We ran PBEsol on PdS (P6₃/mmc, hexagonal) and found that its volume of the unit cell (4 atoms) is 62.90 Å³ and its volume per atom is 15.73 Å³.